Computed values

We ran r2SCAN+rVV10 on KNaAg$_{4}$V$_{2}$O$_{8}$ (space group P$\bar{1}$) and found that its mean electron effective mass is 1.34 electron masses.

We ran r2SCAN+rVV10 on LaCu$_{3}$Te$_{3}$ (space group R$\bar{3}$) and found that its mean electron effective mass is 0.60 electron masses.

When BaPbMnS$_{3}$ (space group Cmcm) is calculated with r2SCAN+rVV10, the mean electron effective mass is 0.86 electron masses.

We ran r2SCAN+rVV10 on RbLiAgBr3 (space group P21/m) and found that its mean electron effective mass is 0.42 electron masses.

We ran DFT-r2SCAN on Ca4AsSe2Cl (space group I4/mmm) (remark: doubtful) and found that its mean electron effective mass is 0.42 electron masses.

We ran r2SCAN+rVV10 on MgSe (space group Pm$\bar{3}$n) and found that its mean electron effective mass is 0.30 electron masses.

We ran r2SCAN+rVV10 on C$_{30}$H$_{30}$O$_{4}$ (space group P$\bar{1}$) and found that its mean electron effective mass is 17.00 electron masses.

When C12H9ClN2O4S (space group Cc) is calculated with r2SCAN+rVV10, the mean electron effective mass is 5.70 electron masses.

We ran DFT-r2SCAN on Ba$_{2}$Ag$_{2}$ZnO$_{2}$Se$_{2}$ (space group I4/mmm) and found that its mean electron effective mass is 0.18 electron masses.

When BaAg$_{2}$SnTeS$_{3}$ (space group P1) is calculated with r2SCAN+rVV10, the mean electron effective mass is 0.30 electron masses.

We ran r2SCAN+rVV10 on CsKPtSe2 (space group Imm2) and found that its mean electron effective mass is 0.78 electron masses.

We ran r2SCAN+U on Cs2TlWF6 (space group Fm-3m) and found that its mean electron effective mass is 0.65 electron masses.

When Ga5As3Se3 (space group Pmm2) is calculated with HSE06 with spin-orbit coupling where it matters, over all directions, the mean electron effective mass is 0.12 electron masses.

When Rb$_{2}$MoS$_{3}$ (space group P$\bar{1}$) is calculated with r2SCAN+rVV10, the mean electron effective mass is 5.10 electron masses.

When Na$_{2}$LiPSe$_{4}$ (space group I$\bar{4}$) is calculated with DFT (LDA), the mean electron effective mass is 0.73 electron masses.

We ran r2SCAN+D3(BJ) on Mg$_{2}$In$_{2}$Se$_{3}$Te$_{2}$ (space group P$\bar{3}$m1) and found that its mean electron effective mass is 0.29 electron masses.